First-principles data

r2SCAN+U+rVV10 predicts that Mn2K3I2Cl5 [I4/mmm] has an E above hull of 2 meV/atom, a density of 3.17 g cm⁻³ and a formation energy with SOC of -1.773 eV atom⁻¹. r²SCAN gives CuSbS2 [C2/c] an E above hull of 37 meV/atom, a cohesive energy (E_coh) of 3.38 eV atom⁻¹, a density of 4.81 g cm⁻³ and a formation energy with SOC of -0.284 eV atom⁻¹. When CuSbS2 (Pnma) is measured, the formation enthalpy is -119 kJ/mol (298 K, EMF). When CuSbS2 (chalcostibite, Pnma) is measured, the density is 4.95 g/cm³ (natural mineral). r2SCAN+rVV10 predicts that SnICl [Pnma] has an E above hull of 0.0 meV/atom, a cohesive energy (E_coh) of 2.97 eV atom⁻¹, a density of 4.93 g cm⁻³ and a formation energy with SOC of -0.874 eV atom⁻¹. r²SCAN predicts that OsLa2O5 [I4/m] has an E above hull of 0.0 meV/atom, a cohesive energy (E_coh) of 6.61 eV atom⁻¹, a density of 7.52 g cm⁻³ and a formation energy with SOC of -2.840 eV atom⁻¹. r²SCAN predicts that Na3GdC3O9 [Ama2] has an E above hull of 0.0 meV/atom, a cohesive energy (E_coh) of 5.62 eV atom⁻¹ and a density of 3.51 g cm⁻³. r2SCAN+rVV10 gives Pb4TeSe3 [Cmmm] an E above hull of 14 meV/atom, a cohesive energy (E_coh) of 3.49 eV atom⁻¹, a density of 8.19 g cm⁻³ and a formation energy with SOC of -0.509 eV atom⁻¹. r2SCAN+rVV10 gives AcKSiSe4 [P2_1/m] an E above hull of 0.0 meV/atom, a cohesive energy (E_coh) of 4.43 eV atom⁻¹, a density of 4.89 g cm⁻³ and a formation energy with SOC of -1.512 eV atom⁻¹. r2SCAN+rVV10 gives Sr4GeBr4 [C2/m] an E above hull of 6 meV/atom, a cohesive energy (E_coh) of 3.81 eV atom⁻¹ and a density of 3.86 g cm⁻³. r2SCAN+rVV10 predicts that Cs4GeTe6 [P21/c] has an E above hull of 0.0 meV/atom, a cohesive energy (E_coh) of 2.89 eV atom⁻¹, a density of 4.77 g cm⁻³ and a formation energy with SOC of -0.874 eV atom⁻¹. Experiment gives Cs4GeTe6 (monoclinic) a density of 4.73 g/cm³ (X-ray density from lattice parameters). r2SCAN+U predicts that VB2F8 [C2/c] has an E above hull of 0.0 meV/atom and a density of 2.42 g cm⁻³. r2SCAN+U+rVV10 predicts that MnCs2Br5 [P4/mmm] has an E above hull of 36 meV/atom and a density of 4.03 g cm⁻³. r2SCAN+rVV10 predicts that CuRb2CsO2 [Pnnm] has an E above hull of 15 meV/atom, a cohesive energy (E_coh) of 3.21 eV atom⁻¹ and a density of 4.62 g cm⁻³. r2SCAN+rVV10 predicts that PaHSe2 [R3m] has an E above hull of 0.0 meV/atom, a cohesive energy (E_coh) of 4.95 eV atom⁻¹, a density of 7.50 g cm⁻³ and a formation energy with SOC of -1.324 eV atom⁻¹. r²SCAN predicts that BaMg2(PO4)2 [P-3] has an E above hull of 26 meV/atom, a cohesive energy (E_coh) of 5.63 eV atom⁻¹ and a density of 3.13 g cm⁻³. r²SCAN predicts that KLiAgPS4 [I-4] has an E above hull of 0.0 meV/atom, a cohesive energy (E_coh) of 3.43 eV atom⁻¹ and a density of 2.95 g cm⁻³. r2SCAN+rVV10 gives Y4SeS5 [Immm] an E above hull of 64 meV/atom, a cohesive energy (E_coh) of 5.87 eV atom⁻¹ and a density of 4.03 g cm⁻³. r2SCAN+rVV10 gives NaYI4O12 [Cc] an E above hull of 0.0 meV/atom, a cohesive energy (E_coh) of 3.63 eV atom⁻¹, a density of 5.05 g cm⁻³ and a formation energy with SOC of -1.085 eV atom⁻¹. r²SCAN gives AmBaO3 [Imma] an E above hull of 0.0 meV/atom, a cohesive energy (E_coh) of 5.65 eV atom⁻¹, a density of 8.53 g cm⁻³ and a formation energy with SOC of -3.162 eV atom⁻¹. Experiment gives AmBaO3 (Pm-3m) a formation enthalpy of -1544.6 kJ/mol (298.15 K). r2SCAN+rVV10 predicts that Zr3I2Br4 [P3m1] has an E above hull of 41 meV/atom, a cohesive energy (E_coh) of 4.29 eV atom⁻¹, a density of 5.68 g cm⁻³ and a formation energy with SOC of -1.311 eV atom⁻¹. r2SCAN+rVV10 predicts that SnTl2S2 [P2_1/c] has an E above hull of 28 meV/atom, a cohesive energy (E_coh) of 3.30 eV atom⁻¹, a density of 7.09 g cm⁻³ and a formation energy with SOC of -0.386 eV atom⁻¹. r2SCAN+rVV10 gives SnCd2SiAs4 [I-4] an E above hull of 2 meV/atom, a cohesive energy (E_coh) of 3.08 eV atom⁻¹, a density of 5.41 g cm⁻³ and a formation energy with SOC of -0.182 eV atom⁻¹. r2SCAN+U gives Ni3CuO4 [Cmmm] an E above hull of 35 meV/atom and a density of 6.79 g cm⁻³. r2SCAN+rVV10 gives Hg2K2Te2Se [C2/m] an E above hull of 45 meV/atom, a cohesive energy (E_coh) of 2.26 eV atom⁻¹, a density of 5.63 g cm⁻³ and a formation energy with SOC of -0.692 eV atom⁻¹. r²SCAN gives EuAsO2I [P2_1/m] an E above hull of 85 meV/atom, a cohesive energy (E_coh) of 4.27 eV atom⁻¹, a density of 5.77 g cm⁻³ and a formation energy with SOC of -1.864 eV atom⁻¹. r²SCAN predicts that YBa2F7 [C2/c] has an E above hull of 39 meV/atom, a cohesive energy (E_coh) of 5.73 eV atom⁻¹ and a density of 5.45 g cm⁻³. r2SCAN+U gives PuThO4 [R-3m] an E above hull of 12 meV/atom and a density of 10.73 g cm⁻³. r2SCAN+rVV10 predicts that C14H8Mn2N2O10 [P21/c] has an E above hull of 167 meV/atom, a cohesive energy (E_coh) of 5.47 eV atom⁻¹ and a density of 2.12 g cm⁻³. r²SCAN gives Gd2Si4CN6 [P2_1/c] an E above hull of 0.0 meV/atom, a cohesive energy (E_coh) of 6.22 eV atom⁻¹ and a density of 5.64 g cm⁻³. r2SCAN+rVV10 gives AlCsP2SeS6 [C2] an E above hull of 0.0 meV/atom, a cohesive energy (E_coh) of 3.73 eV atom⁻¹ and a density of 2.89 g cm⁻³. r2SCAN+rVV10 gives C12H8ClNO2S2 [P-1] an E above hull of 387 meV/atom, a cohesive energy (E_coh) of 4.99 eV atom⁻¹ and a density of 1.69 g cm⁻³. r2SCAN+rVV10 gives PtBaLi2Cl8 [P-1] an E above hull of 75 meV/atom, a cohesive energy (E_coh) of 3.55 eV atom⁻¹, a density of 3.65 g cm⁻³ and a formation energy with SOC of -1.712 eV atom⁻¹. r²SCAN gives Pd3Ca2O8 [C2/m] an E above hull of 5 meV/atom, a cohesive energy (E_coh) of 4.44 eV atom⁻¹ and a density of 5.29 g cm⁻³.